Simulation summary

ordered Rb₀.₅Na₀.₅ZnAs in P-3m1, No. 164 / HSE / cell volume 151.7 Å³ / number of atoms in the cell 6